Simulation summary

crystal  symmetry  functional  cell volume V (Z = 4) [Å³]  volume per atom [Å³]
barium nickel tungsten oxide (Ba₂NiWO₆)  Fm-3m  PBE  537.2  13.43